DFT (r2SCAN) run on Ag3Po2 [No. 11] finished: magnetic moment per formula unit = 0.00 μB
DFT (r2SCAN) run on β-MnO2 [P42/mnm] finished: total spin moment = 0.00 μB per formula unit
DFT (r2SCAN) run on SnNb5Se8 [C2/m] finished: total spin moment = 0.00 μB/formula unit
r2SCAN+rVV10 run on Tl2BrF [No. 166] finished: total magnetic moment = 0.00 μB per formula unit
DFT (r2SCAN) run on Yb3InN [No. 221] (remark: the magnetic order is undecided) finished: magnetic moment = 0.00 μB/formula unit
DFT (r2SCAN) run on TmRu2Sb [No. 225] (remark: 4f moments left out) finished: net moment = 0.00 μB/formula unit
DFT (r2SCAN) run on Co2RuIr [No. 119] finished: net moment per formula unit = 4.09 μB
TPSS run on CoAg [No. 187] (remark: another spin order may be lower) finished: net magnetic moment = 1.78 μB per formula unit
hybrid DFT (HSE06) run on InTa3O8 [No. 8] finished: magnetic moment = 0.00 μB/formula unit
DFT (r2SCAN) run on Sc5In7Sn8 [No. 87] finished: total spin moment = 0.00 μB/formula unit
DFT (r2SCAN) run on MnAu14Zn [Amm2] finished: magnetic moment = 0.00 μB/formula unit
DFT (PBE) run on half-Heusler MgNiSb [F-43m] finished: total spin moment = 0.00 μB/formula unit
DFT (PBEsol) run on Fe2Pt5Ni2Si [No. 123] (remark: doubtful; another spin order may be lower) finished: net magnetic moment = 1.68 μB per formula unit
r2SCAN+D4 run on AsCl3 [No. 19] finished: net magnetic moment = 0.00 μB/formula unit
r2SCAN+U run on FeCrF6 [No. 149] finished: net magnetic moment = 2.0 μB/formula unit
BEEF-vdW run on GdAg2 [I4/mmm] (remark: in its own antiferromagnetic order) finished: magnetic moment per formula unit = 0.00 μB
r2SCAN+rVV10 run on BiGaSe3 [No. 8] finished: magnetic moment = 0.00 μB/formula unit
DFT (PBEsol) run on Co6AlGaSi4 [P6/mmm] (remark: doubtful; another spin order may be lower) finished: magnetic moment = 0.86 μB/formula unit
r2SCAN+U run on SrLaMnTiO6 [No. 13] finished: total magnetic moment = 4.0 μB per formula unit
DFT (PBEsol) run on TiOF2 [No. 152] finished: magnetic moment = 0.00 μB per formula unit
DFT (r2SCAN) run on Lu2OF4 [No. 84] finished: total spin moment = 0.00 μB/formula unit
r2SCAN+U run on weberite-type Na2NiGaF7 finished: total magnetic moment = 0.00 μB per formula unit
r2SCAN+rVV10 run on GeSb2O6 [No. 149] finished: magnetic moment per formula unit = 0.00 μB
optB88-vdW run on Cr3CoPdNi [P4mm] (remark: doubtful; another spin order may be lower) finished: total magnetic moment = 4.62 μB/formula unit
r2SCAN+rVV10 run on Cs2Sb3As3Te [P-1] finished: total spin moment = 0.00 μB per formula unit
DFT (r2SCAN) run on TbPd6Au [Fm-3m] (remark: 4f moments left out) finished: net magnetic moment = 0.00 μB/formula unit
DFT (r2SCAN) run on Li8Nb8WMo9B54 [P31m] finished: total spin moment per formula unit = 0.00 μB
r2SCAN+U run on Rh2Mo3O12 [No. 148] finished: magnetic moment = 0.00 μB/formula unit
DFT (r2SCAN) run on Th4CHS [Imma] finished: total spin moment per formula unit = 0.00 μB
LAK run on Sr2RuNbO6 [No. 123] finished: total magnetic moment per formula unit = 1.00 μ_B
DFT (r2SCAN) run on V5WRh2 [No. 38] finished: magnetic moment = 0.9 μB/formula unit
DFT (r2SCAN) run on CeHfNi8B2 [No. 191] finished: total spin moment = 0.00 μB/formula unit